Sc4NiCu2Ag [R-3m] by r2SCAN => formation energy from the elements -0.30 eV atom⁻¹
Pb<sub>2</sub>FeNbO<sub>6</sub> [Fm-3m] by PBEsol => formation energy from the elements -1.71 eV atom⁻¹
SrCoZn [Imma] by r2SCAN => formation energy from the elements 0.16 eV atom⁻¹
LaPdZn<sub>2</sub>Si [I4mm] by r2SCAN+SOC => formation energy from the elements -0.65 eV atom⁻¹
La2PtZn5 [Cmcm] by r2SCAN => formation energy from the elements -0.57 eV atom⁻¹
SrCaAg4Al4 [Imma] by r2SCAN => formation energy from the elements -0.25 eV atom⁻¹
LiScTe<sub>2</sub> [R-3m] by r2SCAN-L => formation energy from the elements -1.32 eV atom⁻¹
RbCuO [I4/mmm] by r2SCAN => formation energy from the elements -1.06 eV atom⁻¹
Cu<sub>2</sub>Au<sub>3</sub>Al<sub>2</sub> [Immm] by r2SCAN => formation energy from the elements -0.19 eV atom⁻¹
RbAg<sub>2</sub>NbS<sub>4</sub> [I-42m] by HSE06 => formation energy from the elements -0.80 eV atom⁻¹
MgNiN [P4/mmm] by r2SCAN => formation energy from the elements -0.45 eV atom⁻¹
Fe<sub>10</sub>Pd<sub>17</sub>Al<sub>3</sub> [C2] by r2SCAN => formation energy from the elements -0.28 eV atom⁻¹
B<sub>5</sub>N<sub>3</sub>P<sub>2</sub> [Cm] by LDA (remark: doubtful: it includes the strain energy of another functional's geometry) => formation energy from the elements -0.68 eV atom⁻¹
SnGeO4 [I41md] by HSE06 => formation energy from the elements -1.64 eV atom⁻¹
Li4PbCoO6 [C2] by r2SCAN+U => formation energy from the elements -1.64 eV atom⁻¹
CeMn2Al10 [#63] by r2SCAN => formation energy from the elements -0.30 eV atom⁻¹